* Zr3NiO (Cmcm), +2.25% (010) biaxial strain: r²SCAN first-shell Ni bond distance (max.) 2.679 Å, strain along the (010) plane normal -1.754 %
* Y2NiPdAs2 (Pmc21): r²SCAN first-shell Ni bond distance (max.) 2.331 Å